hexagonal Hf$_{6}$CuBi$_{2}$ in P$\bar{6}$2m, No. 189
functional: r²SCAN
average Bader charge of Hf: 0.88 e
average Bader charge of Cu: -1.94 e
average Bader charge of Bi: -1.68 e

monoclinic PbGe in Cm, No. 8
functional: PBEsol
DOS within ~0.2 eV of E$_{F}$: 0.317 states/eV per atom

monoclinic MgPd$_{2}$Ag$_{6}$ in C2/m, No. 12
functional: r²SCAN
shortest Mg–Pd distance: 2.79 Å
shortest Ag–Ag distance: 2.82 Å
shortest Pd–Ag distance: 2.84 Å

monoclinic CsCu$_{2}$PdCl$_{8}$ in C2/m, No. 12
functional: r2SCAN+rVV10
ΔH$_{f}$: -0.97 eV atom⁻¹

hexagonal Ba$_{4}$SrAl$_{6}$ in P$\bar{6}$m2, No. 187
functional: r²SCAN
DOS(E$_{F}$): 0.77 per eV per atom

monoclinic Cu$_{10}$InSn in C2/m, No. 12, -2.4% biaxial strain in the (010) plane
functional: LDA
computed bandgap energy: 0.00 eV

orthorhombic Ba$_{4}$In$_{3}$Sn in Pmm2, No. 25
functional: r²SCAN
5p orbital population per Ba atom (occupied states): 6.0
DOS-weighted average of E − E$_{F}$ over occupied Ba 5p states: -14.15 eV
5s orbital population per In atom (occupied states): 1.5
DOS-weighted average of E − E$_{F}$ over occupied In 5s states: -5.00 eV
5p orbital population per In atom (occupied states): 2.8
DOS-weighted average of E − E$_{F}$ over occupied In 5p states: -1.27 eV

YRh2Si2 in I4/mmm
functional: r²SCAN
Eliashberg coupling constant λ: 0.34
Σλ_ν/λ for the three lowest phonon branches (ν = 1–3): 25 %
superconducting T$_{c}$: 0.00 K
anisotropic superconducting transition temperature: 0.12 K
renormalized Sommerfeld coefficient γ$_{0}$(1 + λ$_{ep}$): 7.3 mJ/(K² mol of formula units)
total DOS at the Fermi level (both spins): 0.46 per eV per atom

BaSrBiSbO6 in R3, 121Sb Mössbauer spectrum
functional: r²SCAN
antimony isomer shift referenced to InSb: 7.54 mm/s
signed quadrupole coupling constant (QCC) of Sb: 0.16 mm/s
electric field gradient (EFG) V$_{zz}$ at antimony nuclei: -0.36 ×10²¹ V/m²
η of the EFG at Sb: 0.00

trigonal CdNpI$_{6}$ in P$\bar{3}$1m, No. 162
functional: r2SCAN+rVV10 shifted to the HSE06 gap
computed absorption onset energy minus bandgap: 0.10 eV
photon energy at which the direct absorption coefficient reaches 10 μm⁻¹: 3.29 eV
direct optical absorption coefficient α at λ = 589 nm: 3.6 per μm
ideal solar cell efficiency for a 0.5 μm thick absorber with direct absorption only: 21.1 %

cubic Mn$_{3}$Pd$_{20}$P$_{6}$ in Fm$\bar{3}$m, No. 225
functional: r²SCAN
C$_{11}$: 234 GPa
C$_{12}$: 136 GPa
C$_{44}$: 36.2 GPa

tetragonal MgRh$_{2}$Bi in P4/mmm, No. 123
functional: r²SCAN
ratio of absorption cross-section to particle volume for a small sphere suspended in water at wavelengths of 400 to 700 nm: 17 μm²/μm³
ratio of absorption cross-section to particle volume for a small sphere suspended in water at wavelengths of 700 to 1350 nm: 5.6 μm²/μm³

tetragonal Zr$_{2}$TiNi$_{4}$Sb$_{4}$ in I$\bar{4}$2m, No. 121
functional: r²SCAN
shortest Ti–Ni distance: 2.49 Å
shortest Ni–Sb distance: 2.58 Å
shortest Zr–Ni distance: 2.59 Å

orthorhombic Cr$_{2}$Ni$_{3}$Ir$_{3}$ in Fmmm, No. 69
functional: PBEsol+DMFT
highest long-lived on-site d-electron moment in the paramagnetic (PM) phase: 1.593 μ_B
maximum equal-time d-shell moment: 2.549 μ_B
mass enhancement m*/m: 2.264

rhombohedral BaLaPt$_{2}$ in R$\bar{3}$m, No. 166
functional: r²SCAN
bulk resistivity times mean free path along the axis where the product is largest: 17.7 ×10⁻¹⁶ Ω m²

BaCaFeN2 in C2/m
functional: r²SCAN
shear modulus G: 25.2 GPa
Young modulus: 65.9 GPa
Poisson's ratio ν: 0.31
theoretical density: 4.41 g/cc
bulk modulus B: 55.7 GPa
A$_{U}$: 0.75

monoclinic Ba$_{3}$Si$_{2}$As$_{4}$ in C2/c, No. 15
functional: r2SCAN + spin-orbit coupling
remark: The undoped crystal's own electrons and holes change the coefficient by 10 μV/K or more up to 10¹⁹ per cm³ at 900 K, and the second set's often at heavier doping and lower temperature too. Those values hang on the gap, and on giving electrons and holes the same relaxation time. r2SCAN usually makes a gap too narrow. HSE06 gives these bands a gap of 1.32 eV
intrinsic S(600 K) along the σ$_{max}$ axis: -764 uV/K
intrinsic S(900 K) along the σ$_{max}$ axis: -554 uV/K
intrinsic Seebeck coefficient along the second most conductive axis at 600 K: -633 uV/K
intrinsic Seebeck coefficient along the second most conductive axis at 900 K: -490 uV/K
Seebeck coefficient S of the undoped material at 600 K along the principal axis of lowest conductivity: 38 uV/K
Seebeck coefficient S of the undoped material at 900 K along the principal axis of lowest conductivity: -109 uV/K

rhombohedral ZnSbF$_{6}$ in R$\bar{3}$, No. 148
functional: r²SCAN
ΔH$_{f}$: -2.40 eV atom⁻¹

monoclinic CsK$_{5}$H$_{4}$F$_{2}$ in C2/m, No. 12
functional: PBEsol
incompressibility: 18 GPa

monoclinic Sc$_{3}$RuGa$_{3}$ in C2/m, No. 12
functional: r²SCAN
Drude plasma frequency: 3.13 eV
rms electron group velocity at E$_{F}$: 3.48 ×10⁵ m/s
figure of merit ρ$_{0λ}$: 19.2 ×10⁻¹⁶ Ω m²
minimum plasma frequency: 1.38 eV
max. plasma freq.: 4.90 eV
best-axis ρλ: 8.44 ×10⁻¹⁶ Ω m²

orthorhombic Ca$_{3}$ScAlSb$_{4}$ in Pnma, No. 62
functional: r²SCAN
computed E$_{g}$ (direct): 0.17 eV

antiferroelectric sodium cyanide in Pmmn, No. 59
functional: r²SCAN
per-axis rms displacement of Na atoms from equilibrium at 0 K: 0.073 Å
per-axis rms displacement of C atoms from equilibrium at 0 K: 0.088 Å
per-axis rms displacement of N atoms from equilibrium at 0 K: 0.085 Å

hexagonal Ag$_{2}$Mo$_{3}$OSe$_{6}$ in P$\bar{6}$2m, No. 189
functional: r²SCAN
remark: has imaginary modes; without LO-TO splitting
top zone-centre optical mode: 313 cm-1

rhombohedral MgZnO$_{2}$ in R$\bar{3}$m, No. 166, conduction-band electrons
functional: HSE06 + spin-orbit coupling
Seebeck coefficient S at room temperature and doping concentration 1e+18 cm⁻³: -339 uV/K
Seebeck coefficient S at room temperature and doping concentration 1e+19 cm⁻³: -157 uV/K
Seebeck coefficient S at room temperature and doping concentration 1e+20 cm⁻³: -43 uV/K